DFT results

crystal  symmetry  method  result
Ti2P2O9  P21/c  DFT-r2SCAN  cell volume V (52 atoms) 785.6 Å³
ZnSc$_2$PbO$_6$  P$\bar{6}$m2, hexagonal  SevenNet-l3i5 (machine-learned potential)  cell volume 130.0 Å³; number of atoms in the cell 10
La$_5$Nd$_2$O$_{10}$  R$\bar{3}$m, rhombohedral  DFT-r2SCAN  unit-cell volume (hexagonal axes) 833.9 Å³; number of atoms in the cell 51
Y$_4$Co$_3$Ge$_8$  Pmm2, orthorhombic  DFT-r2SCAN  volume of the conventional unit cell (15 atoms) 273.9 Å³
Lu$_2$RhCoC$_2$  Pmmm, orthorhombic  DFT-PBE  cell volume V 89.87 Å³; number of atoms in the cell 6
Al$_3$Ni$_4$  I4/mmm, tetragonal  BEEF-vdW  unit cell volume (14 atoms) 173.1 Å³; volume per atom 12.36 Å³
Ag4SrAs2  R-3m  PET-OMat-S (machine-learned potential)  cell volume (hexagonal axes) 448.6 Å³; number of atoms in the cell 21
MgCu$_2$Ga  C2/m, monoclinic  DFT-PBEsol  cell volume V (8 atoms) 110.5 Å³
NaBiZr$_2$O$_6$  P4/mmm, tetragonal  DFT-PBE  cell volume 141.7 Å³; number of atoms in the cell 10
hydrogen  I4/mmm, tetragonal  MACE-MPA-0+D3(BJ) (machine-learned potential)  conventional cell volume (4 atoms) 40.69 Å³
Hf$_2$SnS$_4$Te$_2$  P3m1, trigonal  rev-vdW-DF2  cell volume V (9 atoms) 227.9 Å³; volume per atom 25.32 Å³
SnGeSe$_2$  Pmc2$_1$, orthorhombic  r2SCAN+rVV10  conventional cell volume 202.8 Å³; number of formula units Z 2